Simulation summary

## K3VSe4 (Pnma, #62)
r2SCAN+rVV10 results
energy to give off solid Se: 1.22 eV per Se atom
mass that the first step gives off as Se: 12.2 %

## cubic Na3PSe4
r2SCAN+rVV10 results
energy to give off solid Se: 0.58 eV per Se atom
mass that the first step gives off as Se: 9.5 %